Calculated properties

crystal & symmetry & method & result \\
\hline
Cu1 Hg1 Li1 S4 Si1 & I$\bar{4}$, no. 82 & PET-OMat-S+D3(BJ) (machine-learned potential) & unit cell volume 309.5 Å³; number of formula units Z 2; volume per atom 19.34 Å³ \\
Hf1 Se4 Zr1 & R$\bar{3}$m, no. 166 & PBEsol & cell volume (hexagonal axes) 379.2 Å³; number of formula units Z 3 \\
Cs2 Pb1 Se2 & C2/c, no. 15 & r2SCAN & conventional cell volume (Z = 4) 870.8 Å³ \\
In3 Pd2 Pt1 Ti3 & P$\bar{6}$2m, no. 189 & r2SCAN & unit cell volume (Z = 1) 158.2 Å³; volume per atom 17.58 Å³ \\
In2 Ni1 O6 Sn1 & R3, no. 146 & SevenNet-l3i5 (machine-learned potential) & unit-cell volume (hexagonal axes, 30 atoms) 370.7 Å³; volume per atom 12.36 Å³ \\
Pt1 Rh2 Ru1 & P4/mmm, no. 123 & rev-vdW-DF2 & unit cell volume (Z = 1) 56.47 Å³ \\
α-Ti$_{3}$Au & - & BLYP & unit-cell volume (4 atoms) 70.07 Å³ \\
C4 Hf3 Sn1 & P$\bar{4}$3m, no. 215 & PET-OMat-S (machine-learned potential) & volume of the conventional unit cell 129.8 Å³; number of atoms in the cell 8 \\